Computed values

[r2SCAN meta-GGA] Li2SrSiS4 [I-42m]: volume of the conventional unit cell (Z = 2) = 327.7 Å³
[vdW-DF-C09] Au2SiS3 [Cc]: unit cell volume (24 atoms) = 476.0 Å³, volume per atom = 19.83 Å³
[DFT (PBE)] ScAlN2 [Pna21]: volume of the conventional unit cell = 197.7 Å³, number of formula units Z = 4, volume per atom = 12.36 Å³
[r2SCAN+rVV10] GaAlP2 [P-4m2]: cell volume = 81.13 Å³, number of formula units Z = 1